## Cu₃AsS₄ (P4̄3m)
DFT-r2SCAN results
unit cell volume (Z = 1): 145.6 Å³

## ZnLaSn (I4/mmm)
SevenNet-0 (machine-learned potential) results
conventional cell volume (Z = 4): 320.7 Å³

## Al₂RuNb (I4̄m2)
DFT-PBEsol results
unit cell volume (8 atoms): 119.6 Å³

## Ti₂GeC (R3̄m)
DFT-PBEsol results
conventional cell volume (hexagonal axes): 157.4 Å³
number of atoms in the cell: 12